DFT results

PbO (P42/mnm, no. 136)
functional: r2SCAN+SOC
cell volume (8 atoms): 154.3 Å³
volume per atom: 19.28 Å³

ScFe4NaO8 (R3m, no. 160)
functional: r²SCAN
volume of the unit cell (hexagonal axes): 474.6 Å³
number of atoms in the cell: 42

Ni5FeAs (P4/mmm, no. 123)
functional: GGA-PBEsol
cell volume: 81.75 Å³
number of formula units Z: 1

CdK2Cs2AsP (R3m, no. 160)
functional: HSE
unit cell volume (hexagonal axes): 897.1 Å³
number of formula units Z: 3

Ag2GeS3 (Cmc21, no. 36)
functional: r²SCAN
cell volume: 536.9 Å³
number of atoms in the cell: 24

Y2CdO2Br4 (P21/m)
functional: r²SCAN
unit cell volume (18 atoms): 434.0 Å³
volume per atom: 24.11 Å³

B1 SrO
functional: AFQMC
unit cell volume: 136.8 Å³
number of atoms in the cell: 8

TiO2-II (Pbcn, no. 60)
functional: GGA-PBE
cell volume: 125.8 Å³
number of formula units Z: 4

ZrCdAu6S6 (R3, no. 146)
functional: WC
unit cell volume (hexagonal axes): 905.8 Å³
number of atoms in the cell: 42

GdLi2SiN3 (C2/m, no. 12)
functional: r2SCAN+rVV10
unit-cell volume (28 atoms): 347.2 Å³
volume per atom: 12.40 Å³

Ir2O3 (Pm, no. 6)
functional: r²SCAN
volume of the unit cell (Z = 14): 777.0 Å³
volume per atom: 11.10 Å³

SnAlLi (P63mc, no. 186)
functional: GGA-PBE
unit-cell volume: 264.1 Å³
number of atoms in the cell: 12